According to HSE06, Ni on Si's site in amorphous La2Si2O7 (mean over sites) (remark: this method missed its lab check; a learned potential made the glass) has a vertical charge transition level above the VBM, charge -1 to 0 of -0.01 eV, an unrelaxed charge transition level, energy below E$_{CBM}$, -1 → 0 in the -1 geometry of 5.89 eV, a vertical charge transition level above the VBM, charge -1 to -2 of 3.85 eV and an unrelaxed charge transition level, energy below E$_{CBM}$, -1 → -2 in the -1 geometry of 1.98 eV.